Calculated properties

According to MACE-MPA-0 (machine-learned potential), Ba2AuP (space group Fm-3m) has a GH of 15.87 GPa, an E_Hill of 40.55 GPa, a C11 of 58.57 GPa, a C12 of 16.28 GPa, a C44 of 13.08 GPa and an isotropic Poisson ratio (VRH) of 0.278. At the PET-OMat-S (machine-learned potential) level, Co2Al2Sn (space group P-3m1) shows a GH of 66.06 GPa, an E_Hill of 169.6 GPa, a C11 of 222.8 GPa, a C12 of 99.41 GPa, a C13 of 71.25 GPa and a C33 of 244.5 GPa. At the MACE-MPA-0 (machine-learned potential) level, MgAl2TiO6 (space group R3) shows a GH of 100.2 GPa, an E_Hill of 255.3 GPa, a C11 of 363.0 GPa, a C12 of 153.0 GPa, a C13 of 92.69 GPa and a C33 of 313.1 GPa. At the PET-OMAD-S (machine-learned potential) level, ordered Hg0.5Zn0.5Se0.75Te0.25 (space group Pm) shows a GH of 17.87 GPa, an E_Hill of 48.07 GPa, an isotropic Poisson ratio (VRH) of 0.345, a polycrystalline longitudinal elastic wave velocity vl of 3.298 km s⁻¹, a polycrystalline shear wave velocity of 1.605 km s⁻¹ and a Debye temperature (elastic) of 179.4 K. At the PET-OMAD-S (machine-learned potential) level, AuAg2Bi4 (space group C2/m) shows a GH of 12.63 GPa, an E_Hill of 35.63 GPa, an isotropic Poisson ratio (VRH) of 0.411, a polycrystalline longitudinal elastic wave velocity vl of 2.673 km s⁻¹, a polycrystalline shear wave velocity of 1.040 km s⁻¹ and a Debye temperature (elastic) of 119.5 K. According to PET-OMat-S (machine-learned potential), V2Au (space group C2/m) has a GH of 53.96 GPa, an E_Hill of 145.1 GPa, an isotropic Poisson ratio (VRH) of 0.344, a polycrystalline longitudinal elastic wave velocity vl of 4.524 km s⁻¹, a polycrystalline shear wave velocity of 2.204 km s⁻¹ and a Debye temperature (elastic) of 299.6 K. At the EAM (force field) level, CoPdNi4 (space group P3m1) shows a GH of 64.72 GPa, an E_Hill of 171.8 GPa, a C11 of 277.4 GPa, a C12 of 123.8 GPa, a C13 of 101.2 GPa and a C33 of 288.7 GPa. At the MACE-MPA-0 (machine-learned potential) level, Ru3Al5 (space group Amm2) shows a GH of 71.31 GPa, an E_Hill of 185.2 GPa, an isotropic Poisson ratio (VRH) of 0.298, a polycrystalline longitudinal elastic wave velocity vl of 6.269 km s⁻¹, a polycrystalline shear wave velocity of 3.361 km s⁻¹ and a Debye temperature (elastic) of 459.2 K. According to PET-OMAD-S (machine-learned potential), Al4InGaN2As4 (space group Cm) has a GH of 34.84 GPa, an E_Hill of 91.03 GPa, a Γ-point frequency of the computational cell's topmost phonon branch of 603.7 cm-1, an isotropic Poisson ratio (VRH) of 0.306, a hardness (Vickers, empirical estimate) of 5.261 GPa and a polycrystalline longitudinal elastic wave velocity vl of 5.259 km s⁻¹. According to SG4, In2Al2As3Sb (space group R3m) has a GH of 25.35 GPa, an E_Hill of 66.28 GPa, a C11 of 93.67 GPa, a C12 of 40.93 GPa, a C13 of 34.16 GPa and a C33 of 111.1 GPa. According to PET-OMAD-S (machine-learned potential), LaPSe (space group Pnma) has a GH of 31.43 GPa, an E_Hill of 79.98 GPa, an isotropic Poisson ratio (VRH) of 0.273, a polycrystalline longitudinal elastic wave velocity vl of 4.146 km s⁻¹, a polycrystalline shear wave velocity of 2.318 km s⁻¹ and a Debye temperature (elastic) of 268.0 K. According to PET-OMat-S (machine-learned potential), Ti2MnFePt4 (space group Cmmm) has a GH of 91.96 GPa, an E_Hill of 217.2 GPa, a Γ-point frequency of the computational cell's topmost phonon branch of 248.4 cm-1, an energy of mixing ΔE_mix (reference states: TiFePt2 and TiMnPt2, both in space group I4/mmm) of 0.032 meV per atom, an isotropic Poisson ratio (VRH) of 0.181 and a polycrystalline longitudinal elastic wave velocity vl of 4.093 km s⁻¹.